Ag2HgSnTe2S2 in Fmm2, #42; r²SCAN+rVV10; cell volume V (32 atoms): 913.9 Å³
hafnium disilicide (HfSi2) in Fddd, #70; r²SCAN; cell volume V: 383.8 Å³; number of formula units Z: 8
Ti2CdPb in Pmmm, #47; WC; cell volume V: 76.90 Å³; number of formula units Z: 1
Sc2MnFeSi2C in Cm, #8; r²SCAN; cell volume V: 197.4 Å³; number of formula units Z: 2
In6P2As3Sb in P-4m2; r²SCAN; cell volume V (Z = 1): 342.9 Å³
Ca2IrO4 in P4/mmm; PBEsol; cell volume V: 92.76 Å³; number of atoms in the cell: 7
rubidium(I) oxide (Rb2O) in I4/m, #87; r²SCAN+rVV10; cell volume V (Z = 8): 846.5 Å³
CrOCl in Pmmn; PBE+U; cell volume V: 111.2 Å³; number of formula units Z: 2; volume per atom: 18.54 Å³
In3AlB2N6 in Cm, #8; r²SCAN; cell volume V: 277.3 Å³; number of atoms in the cell: 24
InGaAsP in Pmn2_1, #31; PET-MAD-S 1.6 (machine-learned potential); cell volume V: 193.8 Å³; number of formula units Z: 2
Ta2NbRe4 in C2/m, #12; vdW-DF2; cell volume V (Z = 2): 239.3 Å³
Sb2S2Te in R3m; SevenNet-0+D3(BJ) (machine-learned potential); cell volume V (hexagonal axes): 394.9 Å³; number of formula units Z: 3
TaW8 in I4/mmm, #139; revTPSS; cell volume V (18 atoms): 284.9 Å³
Au8In in C2/m, #12; r²SCAN; cell volume V: 322.5 Å³; number of formula units Z: 2; volume per atom: 17.91 Å³
SrCu2O3 in Cmmm, #65; vdW-DF3-opt1; cell volume V: 156.1 Å³; number of atoms in the cell: 12
Ti9Sn2Si2C6 in P-3m1; r²SCAN; cell volume V: 249.3 Å³; number of formula units Z: 1; volume per atom: 13.12 Å³